{"formula": "monoclinic HfO2", "sg": "P21/c", "case": "Ba on Hf's site next to Ca on Hf's site", "xc": "r²SCAN", "binding energy ((Ba_Hf-Ca_Hf)′′′′ formed from Ba_Hf′′ + Ca_Hf′′, > 0 is attractive) [eV]": -0.47}
{"formula": "C12H6N4O2S", "sg": "P-1, #2", "xc": "r2SCAN+rVV10", "electron occupation of the 2p subshell per nitrogen atom": 3.6, "N 2p-band center vs. VBM (occupied states) [eV]": -3.44, "electron occupation of the 3p subshell per sulfur atom": 1.5, "S 3p-band center vs. VBM (occupied states) [eV]": -7.49}